Crystal & Space group & Theory & Cell volume [Å³] & Number of formula units Z \\
\hline
YSc$_4$InN$_6$ & #38 & r2SCAN & 343.4 & 2 \\